Computed values

| formula | space group | theory | unit cell volume [Å³] | number of formula units Z |
|---|---|---|---|---|
| Ti6VO12 | P1 | r2SCAN+U | 194.0 | 1 |